Simulation summary

## C$_3$Na$_4$NpO$_{11}$ (Cc, No. 9), 237Np nuclear gamma resonance (NGR) spectrum
DFT-r2SCAN results
Np isomer shift δ (vs. NpAl$_2$): -49 mm/s

## NpSi2 (I41/amd), 237Np Mössbauer spectrum
DFT-r2SCAN results
Np isomer shift δ (vs. NpAl$_2$): 16 mm/s

## Na$_3$NpSb$_3$Se$_8$ (R$\bar{3}$m, No. 166), 237Np nuclear gamma resonance (NGR) spectrum
r2SCAN+rVV10 results
Np isomer shift δ (vs. NpAl$_2$): -3 mm/s

## ordered Cs$_{1.5}$Na$_{0.5}$NpS$_3$ (C2/m, No. 12), 237Np nuclear gamma resonance (NGR) spectrum
r2SCAN+rVV10 results
Np isomer shift δ (vs. NpAl$_2$): -3 mm/s

## AcBa$_2$NpS$_6$ (P2$_1$/c, No. 14), 237Np nuclear gamma resonance (NGR) spectrum
r2SCAN+rVV10 results
Np isomer shift δ (vs. NpAl$_2$): -22 mm/s

## Ga$_4$Np (Imma, No. 74), 237Np nuclear gamma resonance (NGR) spectrum
DFT-r2SCAN results
Np isomer shift δ (vs. NpAl$_2$): 16 mm/s

## K2Tl3NpS6 (C2/m), 237Np Mössbauer spectrum
r2SCAN+rVV10 results
Np isomer shift δ (vs. NpAl$_2$): -47 mm/s

## Rb3Tb3NpS8 (R-3m), 237Np Mössbauer spectrum
r2SCAN+rVV10 results
Np isomer shift δ (vs. NpAl$_2$): -4 mm/s

## I$_6$Na$_2$Np (R$\bar{3}$, No. 148), 237Np nuclear gamma resonance (NGR) spectrum
r2SCAN+rVV10 results
Np isomer shift δ (vs. NpAl$_2$): 1 mm/s

## F$_6$LiNpTl (P$\bar{3}$1c, No. 163), 237Np nuclear gamma resonance (NGR) spectrum
DFT-r2SCAN results
Np isomer shift δ (vs. NpAl$_2$): -7 mm/s